First-principles data

| Compound | Symmetry | Functional | Result |
|---|---|---|---|
| KNdTe<sub>4</sub> | P4/nbm | r²SCAN+rVV10 | C<sub>v</sub>(50 K) 82.8 J/(mol K); C<sub>v</sub>(100 K) 124.8 J/(mol K); C<sub>v</sub>(200 K) 142.8 J/(mol K); C<sub>v</sub>(298 K) 146.4 J/(mol K); C<sub>v</sub>(600 K) 148.8 J/(mol K); C<sub>v</sub>(1000 K) 149.4 J/(mol K) |
| Cr<sub>6</sub>CoRh | P-4m2 | PBEsol+DMFT | Sommerfeld coefficient γ 46.904 mJ/(mol K²) |
| CaLaIn<sub>6</sub> | P4/mmm | DFT (r2SCAN) | formation energy relative to the convex hull 30 meV per atom; cohesive energy 3.05 eV/atom; Fermi-level density of states 0.54 per eV per atom; γ<sub>bare</sub> 10.24 mJ/(mol K²); ρ 6.83 g/cm3 |
| AuAl<sub>2</sub> | - | DFT (r2SCAN) | volume change relative to the constituent elements 9.94 %; formation energy -139.8 kJ/mol; signed distance to the convex hull of competing phases (negative if stable) -63 kJ/mol |